At the MACE-MPA-0+D3(BJ) (machine-learned potential) level, monoclinic Bi2Y2Se3Te3 (Cm, monoclinic) shows a unit cell volume of 614.8 Å³ and a number of formula units Z of 2.
According to SevenNet-0 (machine-learned potential), hexagonal FeHfSb (P63mc, hexagonal) has a unit cell volume (Z = 2) of 109.0 Å³.
According to PBEsol, hexagonal RhAg3 (P-6m2, hexagonal) has a unit cell volume of 63.07 Å³ and a number of formula units Z of 1.
At the r2SCAN level, orthorhombic NbAlPb2O6 (Pmm2, orthorhombic) shows a unit cell volume of 123.1 Å³, a number of atoms in the cell of 10 and a volume per atom of 12.31 Å³.